orthorhombic MgB4 (Pnma)
functional: MS2
enthalpy of formation: -0.14 eV atom⁻¹
measured: formation enthalpy -105.1 kJ/mol, or -0.2179 eV/atom (298 K)